crystal  space group  theory  result
cesium platinide (Cs2Pt)  P6_3/mmc, #194  r2SCAN  second-order elastic constant C11 29.4 GPa; second-order elastic constant C12 22.5 GPa; second-order elastic constant C13 9.6 GPa; second-order elastic constant C33 19.5 GPa; second-order elastic constant C44 10.7 GPa
YAu6Sn  C2/m, #12  r2SCAN  second-order elastic constant C44 16.2 GPa; second-order elastic constant C55 20.7 GPa; second-order elastic constant C66 18.7 GPa; second-order elastic constant C15 -10.4 GPa; second-order elastic constant C25 7.8 GPa; second-order elastic constant C35 13.6 GPa
BaCu2SiSeS3  P1, #1  r2SCAN  second-order elastic constant C24 -5.9 GPa; second-order elastic constant C25 0.3 GPa; second-order elastic constant C26 1.9 GPa; second-order elastic constant C34 -0.3 GPa; second-order elastic constant C35 -0.2 GPa; second-order elastic constant C36 -0.9 GPa
C14H22Cl4N4  P-1, #2  r²SCAN+rVV10  second-order elastic constant C44 6.1 GPa; second-order elastic constant C55 9.3 GPa; second-order elastic constant C66 7.4 GPa; second-order elastic constant C14 -1.4 GPa; second-order elastic constant C15 6.2 GPa; second-order elastic constant C16 0.5 GPa
BaAgScTe3  Cmcm  r²SCAN+rVV10  second-order elastic constant C11 82.6 GPa; second-order elastic constant C12 32.5 GPa; second-order elastic constant C13 22.7 GPa; second-order elastic constant C22 61.9 GPa; second-order elastic constant C23 25.5 GPa; second-order elastic constant C33 84.7 GPa
C11H15Cl2NO2  P2_1, #4  r²SCAN+rVV10  second-order elastic constant C44 5.2 GPa; second-order elastic constant C55 4.6 GPa; second-order elastic constant C66 4.3 GPa; second-order elastic constant C15 3.8 GPa; second-order elastic constant C25 2.2 GPa; second-order elastic constant C35 0.7 GPa
BaYPd2P2  P-3m1, #164  r2SCAN  second-order elastic constant C11 173 GPa; second-order elastic constant C12 92.1 GPa; second-order elastic constant C13 48.4 GPa; second-order elastic constant C33 136 GPa; second-order elastic constant C44 36.8 GPa; second-order elastic constant C14 4.7 GPa
HfZr2Al2  P4/mbm  r2SCAN  second-order elastic constant C11 213 GPa; second-order elastic constant C12 57.2 GPa; second-order elastic constant C13 87.4 GPa; second-order elastic constant C33 156 GPa; second-order elastic constant C44 106 GPa; second-order elastic constant C66 86.0 GPa
AlRhF6  R-3, #148  r2SCAN  second-order elastic constant C11 109 GPa; second-order elastic constant C12 -6.5 GPa; second-order elastic constant C13 47.6 GPa; second-order elastic constant C33 141 GPa; second-order elastic constant C44 83.3 GPa; second-order elastic constant C14 -38.1 GPa
BaSbF5  Pbcm, #57  r2SCAN  second-order elastic constant C11 53.6 GPa; second-order elastic constant C12 15.4 GPa; second-order elastic constant C13 24.3 GPa; second-order elastic constant C22 46.1 GPa; second-order elastic constant C23 19.9 GPa; second-order elastic constant C33 53.5 GPa
C9H14Br2O2  P-1, #2  r²SCAN+rVV10  second-order elastic constant C44 7.2 GPa; second-order elastic constant C55 9.5 GPa; second-order elastic constant C66 5.3 GPa; second-order elastic constant C14 -0.5 GPa; second-order elastic constant C15 -0.2 GPa; second-order elastic constant C16 1.5 GPa
Cs3CuCl5  Ibam, #72  r²SCAN+rVV10  second-order elastic constant C11 20.1 GPa; second-order elastic constant C12 8.8 GPa; second-order elastic constant C13 12.8 GPa; second-order elastic constant C22 26.3 GPa; second-order elastic constant C23 11.5 GPa; second-order elastic constant C33 25.1 GPa
Li2Ca4Si4O13  P-1, #2  r2SCAN  second-order elastic constant C11 162 GPa; second-order elastic constant C12 59.0 GPa; second-order elastic constant C13 41.1 GPa; second-order elastic constant C22 147 GPa; second-order elastic constant C23 48.3 GPa; second-order elastic constant C33 172 GPa
CsRb3Br4  Cmmm, #65  r²SCAN+rVV10  second-order elastic constant C11 24.5 GPa; second-order elastic constant C12 3.4 GPa; second-order elastic constant C13 17.9 GPa; second-order elastic constant C22 38.8 GPa; second-order elastic constant C23 3.4 GPa; second-order elastic constant C33 24.0 GPa
C6H4N2S2  P21/c  r²SCAN+rVV10  second-order elastic constant C11 42.9 GPa; second-order elastic constant C12 11.7 GPa; second-order elastic constant C13 9.8 GPa; second-order elastic constant C22 18.9 GPa; second-order elastic constant C23 4.9 GPa; second-order elastic constant C33 27.9 GPa
Ca3La2Ir2  C2/m, #12  r2SCAN  second-order elastic constant C44 21.6 GPa; second-order elastic constant C55 16.9 GPa; second-order elastic constant C66 20.8 GPa; second-order elastic constant C15 -2.1 GPa; second-order elastic constant C25 -3.9 GPa; second-order elastic constant C35 -0.9 GPa